r²SCAN+rVV10, harmonic, at constant volume gives BiNaSe₂ (R3̄m) a harmonic heat capacity at 298 K by r2SCAN of 97.2 J/(mol K).

r²SCAN gives AgF₆Ta (P3̄1c) an isochoric heat capacity (50 K) of 65.6 J/(mol K), an isochoric heat capacity (100 K) of 106.4 J/(mol K), an isochoric heat capacity (200 K) of 148.0 J/(mol K), an isochoric heat capacity (298 K) of 168.8 J/(mol K), an isochoric heat capacity (600 K) of 189.6 J/(mol K) and an isochoric heat capacity (1000 K) of 196.0 J/(mol K).